Calculated properties

K6AsBi (P-6m2) by SevenNet-l3i5 (machine-learned potential) => unit-cell volume 343.0 Å³, number of formula units Z 1, volume per atom 42.88 Å³
orthorhombic Cu2CdTiSe4 (Pmm2, orthorhombic) by PBEsol => volume of the conventional unit cell (Z = 1) 182.9 Å³